Simulation summary

Cu2TeBr in P4mm by r2SCAN+rVV10 -> D(E_F) 0.28 per eV per atom
MgYPdAg(110) surface in F-43m, 21.6-Å-thick slab by DFT-PBEsol -> vacuum work function 3.4 eV
LiTaIrAl in F-43m by DFT (r2SCAN) -> volume 14 Å³ per atom
Ti2IrIn in P4/mmm by DFT (r2SCAN) -> volume 17 Å³ per atom
Te-Sb glass (26 at.% Sb, balance Te) by r2SCAN with HSE06's shift (remark: a learned potential made the glass) -> n(1550 nm) 4.923
AuAg in I41/amd, started as I41/amd by SCAN -> volume 17 Å³ per atom
La2Pd6P3 in P-62m by DFT (r2SCAN) -> absorption cross section per particle volume (C_abs/V) for a small sphere immersed in water, 400 to 700 nm 17 μm²/μm³, absorption cross section per particle volume (C_abs/V) for a small sphere immersed in water, 700 to 1350 nm 5.9 μm²/μm³
LaGaO3 in Imma, p-type transport by HSE06 with spin–orbit coupling -> thermoelectric power at 300 K and a carrier density of 1e+18 cm⁻³ 739 μV K⁻¹, thermoelectric power at 300 K and a carrier density of 1e+19 cm⁻³ 542 μV K⁻¹, thermoelectric power at 300 K and a carrier density of 1e+20 cm⁻³ 349 μV K⁻¹, thermoelectric power at 300 K and a carrier density of 1e+21 cm⁻³ 177 μV K⁻¹